[r2SCAN meta-GGA] CaNiSn4 [Cmcm]: ε_1 at 633 nm = -7.3, ε_2 at 633 nm = 26
[r²SCAN and r²SCAN+rVV10] MgMoTeO6 [P21212] (remark: signs depend on the cell's orientation): ionic Pockels tensor component r52^ion = -2.91 pm/V, ionic Pockels tensor component r41^ion = -2.01 pm/V, ionic Pockels tensor component r63^ion = -1.15 pm/V
[r2SCAN meta-GGA] RaPb(SO4)2 [Pmc21]: average volume per atom = 14.3 A^3/atom
[r2SCAN meta-GGA] AmB4O7 [Pmn21]: E_hull = 0.0 meV atom⁻¹, atomization energy per atom = 6.63 eV/atom, mass per unit volume = 6.50 g/cm³, formation enthalpy with spin-orbit coupling = -2.692 eV/atom
[PBEsol + SOC] SrPt3Al2 [P6/mmm]: temperature coefficient of resistivity at 300 K = 0.36 % per K, specific electrical resistance at 77 K = 2.5 μΩ-cm, 300 K resistivity of a 8 nm line along the most conductive of the three axes = 10 μΩ-cm, current-weighted average electron MFP ⟨ℓ⟩ at 300 K = 16 nm, Drude relaxation time at 300 K = 15 fs, κ_e (Wiedemann–Franz, 300 K) = 56 W/(m K)
[HSE06 hybrid DFT] TiRu6Si5 [Cmmm], +0.5% uniaxial strain along [010]: average volume per atom = 12.5 A^3/atom
[HSE06 hybrid DFT] KNp(SO4)2 [P-1]: calculated minimum direct band gap = 4.12 eV
[r2SCAN meta-GGA] Ti3Sn7O20 [Cmmm]: energy separation between the two highest valence bands = 0.06 eV
[r2SCAN meta-GGA] Ca4Sn3O10 [I4/mmm]: harmonic mean of the directional hole effective masses = 1.199 mₑ
[r²SCAN+rVV10] MgScInS4 [Imma]: calculated energy band gap = 1.93 eV
[r2SCAN meta-GGA] CuHgCr4S8 [F-43m]: volume magnetization μ_0M = 0.50 T, spin polarisation at the Fermi level = 92 %
[r²SCAN+rVV10] o'-P2O5 [Pnma], at 600 K: median free path of the heat carriers = 6.1 nm, median heat-carrier speed = 3.4 km s⁻¹, median τ_ph (heat carriers) = 2.0 ps
[r²SCAN+rVV10] BP (110) on top of RbPrSe2 (10-14): interface separation energy = 0.68 J m-2, shortest interatomic distance across the interface = 2.20 Å, potential step due to the interface dipole = 1.89 eV
[r2SCAN meta-GGA] Y2Ir4CuSi3 [P-4m2]: colour parameter L* = 78, CIELAB a* = 2, CIELAB yellow-blue coordinate b* = 4, CIE 1976 a,b chroma = 5
[DFT (PBEsol)] MgMoN2 [P63/mmc], uniaxial strain ∥ [0001]: +1%: calculated energy band gap = 0.83 eV
[r2SCAN meta-GGA] K2(HF)4(HF2)F [P21/c]: E_hull = 0.0 meV atom⁻¹, atomization energy per atom = 3.53 eV/atom, mass per unit volume = 2.17 g/cm³
[r2SCAN meta-GGA] Y4Ru2Zn [R-3m]: bulk elastic modulus = 83 GPa
[r2SCAN meta-GGA] TiCu5Zn4 [P4/mmm]: elastic constant C11 = 161 GPa, elastic constant C12 = 114 GPa, elastic constant C13 = 132 GPa, elastic constant C33 = 143 GPa, elastic constant C44 = 101 GPa, elastic constant C66 = 83.0 GPa
[optPBE-vdW] LaCoPoO6(11-20) [P312], 5.2 Å thick film: surface ionization potential = 6.10 eV
[r2SCAN meta-GGA] Cu2PSe3 [Imm2]: average partial charge on copper by Bader partitioning = 0.44 e, average partial charge on phosphorus by Bader partitioning = 0.36 e, average partial charge on selenium by Bader partitioning = -0.41 e
[r2SCAN meta-GGA] monoclinic HfO2 [P21/c], La–Si complex (LaHf–SiHf): (−/0) CTL above the VBM = 0.65 eV
[r2SCAN meta-GGA] HfFe6Al6 [Immm]: largest local moment = 2.20 μB, volume magnetization μ_0M = 0.78 T, absolute value of the spin polarization at E_F = 8 %, E(lowest non-FM order) − E(FM) = 5 meV per magnetic atom
[r²SCAN+rVV10] GaSnBrCl2 [P21/m]: CBM effective mass = 0.69 mₑ
[r²SCAN+rVV10 with HSE06 band edges] Pd (111)/CaZn2P2 (0001) interface (remark: this method failed a lab check: a barrier's change between two metals on one substrate): n-type SBH = 0.81 eV, p-type SBH = 0.69 eV
[vdW-DF3-opt2] ordered GaTe0.5Se0.5 [R3m]: formation energy per atom = -0.41 eV/atom
[r2SCAN meta-GGA] Sc4Co3Ga [P4/mmm]: bulk elastic modulus = 95 GPa
[HSE06 hybrid DFT] NiGe(212)/Ge(001) interface with In substituted for Ge, 1.55×10¹⁴ cm⁻² (remark: a coarse k-mesh; an idealized interface; the same calculation in r2SCAN failed its lab check): electron barrier change due to interface doping, Φ_Bn(doped) − Φ_Bn(clean) = 0.04 eV
[r2SCAN meta-GGA] Ti2Ir3Sn2 [R3m]: density of states at the Fermi level = 0.73 per eV per atom
[r2SCAN meta-GGA] La3Ru3Al [Cmcm]: mean interband ε″ (800–2500 nm) = 40
[r²SCAN+rVV10] C2/c Nb2O5(100) on F-43m AlP(110): interface separation energy = 0.874 J m-2, shortest interatomic distance across the interface = 1.71 Å, potential step due to the interface dipole = 0.136 eV
[r2SCAN meta-GGA] Y4AsS2 [C2/m]: S quadrupolar coupling constant C_Q (absolute value) = 2.14 MHz, highest nuclear quadrupole resonance frequency of sulfur = 1.07 MHz
[r2SCAN meta-GGA] KNa2CuO2 [I4mm]: E_hull = 7 meV atom⁻¹, atomization energy per atom = 3.33 eV/atom, mass per unit volume = 2.98 g/cm³